Simulation summary

Formula	Space group	Case	experiment	Functional	Calculated band-gap energy [eV]
InGaAl4P2As4	Cm, no. 8	at the lattice parameters of InGaAl4P2Sb4	-	optB86b-vdW	0.46
ZrVSi	P4/nmm	-	-	optB86b-vdW	0.00
ZrSe3	P2_1/m, no. 11	based on the r²SCAN-rVV10 crystal structure	optical gap = 1.25 eV (ZrSe3 type)	B3LYP	1.46
AgGa15O16F16	P2, no. 3	-	-	HSE06	2.19
Hg5Re2O10	P2_1/c, no. 14	-	-	G0W0 with spin-orbit coupling	2.89
CsZnScS3	Cmcm	-	-	HSE06	3.18
Ba2CuZnO2Se2	P3m1, no. 156	-	-	HSE06	0.48
Ni5ZnAl2	I4/mmm, no. 139	-	-	r²SCAN	0.00